Calculated properties

Task: estimate the r2SCAN result for SnO [Fm-3m].
Answer: cell volume 130.6 Å³ and number of formula units Z 4

Q: What does PBE give for Mo2CrP [I-42m]?
A: The unit cell volume is 440.3 Å³ and the number of formula units Z is 8.

Q: What does PBEsol give for LiTi20TaC12O11 [P31m]?
A: The unit cell volume (Z = 1) is 472.5 Å³ and the volume per atom is 10.50 Å³.

Q: What does r2SCAN+rVV10 give for Cd₂AsSe₄F [P2₁, monoclinic]?
A: The conventional cell volume is 1610 Å³, the number of formula units Z is 8 and the volume per atom is 25.15 Å³.

Q: What does PBEsol give for Pd₃Pt₃Mn₂ [P1, triclinic]?
A: The unit-cell volume is 114.7 Å³, the number of atoms in the cell is 8 and the volume per atom is 14.33 Å³.

Task: estimate the GFN1-xTB (tight binding) result for Ga₅InB₂P₈ [R3m, rhombohedral].
Answer: conventional cell volume (hexagonal axes) 971.4 Å³ and number of formula units Z 3

Task: estimate the PBEsol result for WMnSi₂ [Amm2, orthorhombic].
Answer: unit-cell volume (8 atoms) 103.6 Å³ and volume per atom 12.95 Å³

Task: estimate the r2SCAN result for CrFeMgO₄ [Imma, orthorhombic].
Answer: cell volume 294.8 Å³ and number of atoms in the cell 28